{"compound": "trigonal CaZn2As2(0001) on a cubic InP(111)B substrate", "method": "r2SCAN+rVV10 with HSE06 band edges", "hole barrier from CaZn2As2 into InP [eV]": 0.229, "electron barrier from InP into CaZn2As2 [eV]": 0.0609}
{"compound": "Cs3Fe2F9", "space_group": "P6_3/mmc", "method": "r2SCAN+U", "shear modulus μ [GPa]": 12.1, "Young's modulus of elasticity [GPa]": 31.1, "Poisson's ratio (μ)": 0.29, "ρ [g cm⁻³]": 4.41, "bulk modulus under hydrostatic loading [GPa]": 24.2, "universal elastic anisotropy (A_U)": 0.10}